When ZnPd$_{2}$Hf$_{3}$ (No. 99) is calculated with r²SCAN, the hafnium 5d density of states at the Fermi energy per eV per hafnium atom is 0.67, the palladium 4d density of states at the Fermi energy per eV per palladium atom is 0.22 and the zinc 3d density of states at the Fermi energy per eV per zinc atom is 0.009.
We ran r²SCAN on gadolinium orthoaluminate perovskite (No. 62) and found that its Al quadrupolar coupling constant C$_{Q}$ (absolute value) is 0.590 MHz and its highest ν$_{NQR}$(Al) is 0.157 MHz.